Compound	Space group	Case	experimental value	Method	Remark	Result
LuH₂I	#166	-	-	r2SCAN+D3(BJ)	-	conduction-band effective mass 1.62 mₑ
Al₂CS	#115	substitutional arsenic on the carbon site, 1 out of 8	-	DFT (LDA)	-	calculated largest eigenvalue gap in the neighborhood of the Fermi level 0.529 eV; calculated highest occupied to lowest unoccupied eigenvalue gap 0.000 eV
RuAg₂O₂F₄	#12	-	-	r2SCAN+rVV10	-	conduction-band effective mass 4.10 mₑ
La₃SbAs	#62	-	-	r2SCAN+rVV10	-	electronic density of states N(EF) with SO coupling 0.42 per eV per atom
tetragonal GeO₂ (100) on top of ThOS (001)	-	-	-	r2SCAN+rVV10	-	interface separation energy 0.258 J/m^2; closest atomic contact across the interface 3.13 angstrom; interface dipole barrier 0.162 eV
CsPd2F5	Imma	-	-	DFT (r2SCAN)	-	electron mass parallel to the c-axis 3.6 mₑ; conduction-band effective mass along a 5.5 mₑ; effective mass of electrons along the crystallographic b axis 6.1 mₑ
Ag2CdSnSe3S	Cm	-	-	r2SCAN+rVV10	-	shear modulus 11.9 GPa; E 33.3 GPa; transverse contraction ratio 0.40; crystal density 5.58 g/cm3; bulk modulus (K) 53.3 GPa; universal anisotropic index 1.2
ordered Sc₂CTe₀.₅Se₀.₅	#187	-	-	DFT (r2SCAN)	-	calculated band gap including spin-orbit coupling 0.00 eV
In₂C₃N₆	#167	substitutional chromium on the indium site	-	r2SCAN with HSE06 band edges	further charges may be stable	zero-phonon line energy E_ZPL for capture of an electron by the defect with charge +1 2.76 eV; structural relaxation energy after a defect of charge +1 captures an electron 0.51 eV; mean energy of the phonons coupled to electron capture by a center of charge +1 90 meV; lower bound on the electron–phonon coupling strength (Huang–Rhys S) for electron capture at defect charge +1 5.7; vertical emission energy for radiative electron capture by the +1 state 2.24 eV
Co₉ScLa₂	#166	-	-	DFT (r2SCAN)	-	net magnetization 1.01 μB per atom
GaCr₃N	#115	-	-	DFT (r2SCAN)	-	net magnetization 0.00 μB per atom
AgCu₃Zr₂Ge₄	#21	-	-	DFT (PBEsol)	-	calculated VBM–CBM gap 0.00 eV
Rh₄Ni₅	#139	-	-	DFT (r2SCAN)	-	3d orbital population per Ni atom (occupied states) 8.7; Ni 3d-band center vs. EF (occupied states) -2.30 eV; 4d orbital population per Rh atom (occupied states) 8.3; Rh 4d-band center vs. EF (occupied states) -3.03 eV
InYK₂Cl₆	#146	-	-	r2SCAN+rVV10 shifted to the HSE06 gap	-	direct absorption onset at α = 1 μm⁻¹ 4.51 eV; calculated blueshift of the absorption onset from the bandgap 0.03 eV; direct absorption onset at α = 10 μm⁻¹ 4.60 eV; direct contribution to the absorption coefficient at 589 nm 0.00 per μm; ideal solar conversion efficiency of a 0.5 micron thick PV cell without phonon-assisted absorption 0.0 %
Tc2As3P5	P1	on the lattice of Mn2As3P5	-	DFT (r2SCAN)	-	lowest ω_opt(Γ) (< 0 if imaginary) 122.9 cm^-1
Tb	#194	-	Tb (hcp, P63/mmc): Young's modulus 55.7 GPa (298 K), density 8.229 g/cm³ (298 K); Tb (α, P63/mmc): shear modulus 22.1 GPa (298 K), Poisson's ratio 0.261 (298 K); Tb (α, close-packed hexagonal, P63/mmc): bulk modulus 38.7 GPa (300 K)	DFT (r2SCAN)	-	shear modulus 25.4 GPa; E 62.5 GPa; transverse contraction ratio 0.23; crystal density 8.16 g/cm3; bulk modulus (K) 38.7 GPa; universal anisotropic index 0.09
CuPt2S4	P2/m	-	-	r2SCAN with HSE06 band edges	-	p-type limit of EF − EV 0.15 eV; depth of the n-type pinning level below EC -0.35 eV
PdCa₂Na₃O₆	#12	-	-	DFT (r2SCAN)	-	calculated band gap in the semiconducting spin channel 2.22 eV
C₁₀H₁₂Cl₂N₂	#14	-	-	r2SCAN+rVV10 shifted to the HSE06 gap	-	direct absorption onset at α = 1 μm⁻¹ 3.63 eV; calculated blueshift of the absorption onset from the bandgap 0.01 eV; direct absorption onset at α = 10 μm⁻¹ 3.64 eV; direct contribution to the absorption coefficient at 589 nm 0.00 per μm; ideal solar conversion efficiency of a 0.5 micron thick PV cell without phonon-assisted absorption 0.8 %
ZrTi2As	Cmcm	-	-	DFT (r2SCAN)	-	ε″ (interband, 0.5 eV) 36; ε″ (interband, 0.75 eV) 39; ε″ (interband, 1 eV) 35; ε″ (interband, 1.25 eV) 29; ε″ (interband, 1.5 eV) 26; ε″ (interband, 2 eV) 18
InPdSc	#189	-	-	DFT (r2SCAN)	-	N(EF) 0.71 per eV per atom
WLa₃O₆Cl₃	#176	-	-	DFT (r2SCAN)	-	cohesion energy calculated with SO coupling 6.29 eV atom⁻¹
ordered In₀.₂₅Al₀.₇₅As₀.₂₅Sb₀.₇₅	#38	neutral arsenic antisite on the indium site, 32 atoms per supercell, pure elements as reference	-	PET-MAD-S 1.6 (machine-learned potential)	-	defect formation enthalpy ΔHf 1.69 eV
chalcopyrite ZnSiAs₂	-	substitutional aluminum on the silicon site	-	r2SCAN with HSE06 band edges	-	(0/-1) defect level above the top of the valence band 0.03 eV; (0/-1) defect level below the bottom of the conduction band 1.74 eV